Calculated properties

Au2Mg3 [R-3m]; SevenNet-l3i5 (machine-learned potential); stiffness matrix element C11: 36.85 GPa; stiffness matrix element C12: 31.22 GPa; stiffness matrix element C13: 56.35 GPa; stiffness matrix element C33: 119.6 GPa; stiffness matrix element C44: 28.46 GPa
Pd6As2Se [C2/m]; r²SCAN; main component Vzz of the EFG tensor at As: 3.28 ×10²¹ V/m²; asymmetry parameter η of the As EFG tensor: 0.31; magnitude of e²qQ/h at the As site: 24.6 MHz; highest nuclear quadrupole resonance frequency of arsenic: 12.5 MHz; main component Vzz of the EFG tensor at Se: -21.6 ×10²¹ V/m²; asymmetry parameter η of the Se EFG tensor: 0.22
CuMgHgAlTe4 [I-4]; r²SCAN; formation energy from the elements: -0.5 eV/atom
In4Al3P4Sb3 [R3m]; PET-MAD-S 1.6 (machine-learned potential) (remark: without LO-TO splitting); highest-frequency Γ mode without LO–TO splitting: 443 cm^-1
SrZnAsBr [R-3m]; r2SCAN+rVV10 shifted to the HSE06 gap; n⊥c (λ = 589 nm): 3.20; index of refraction along c at a wavelength of 589 nm: 2.60
AgAsO3 [R-3]; r²SCAN; G: 31.9 GPa; Young's modulus E: 88.3 GPa; Poisson's ratio: 0.39; mass density: 6.43 g cm⁻³; incompressibility K: 124 GPa; elastic anisotropy index Aᵁ: 10
Ta3NbPt5 [Imm2]; r²SCAN; formation energy from the elements: -0.5 eV/atom
La5Ni5Cu2 [C2/m]; r²SCAN; interband contribution to ε2 at 3 eV: 15; interband contribution to ε2 at 5 eV: 6.2